Sc2VNiOs4B2 in #127 / PBEsol / magnetic moment per formula unit: 0.00 μB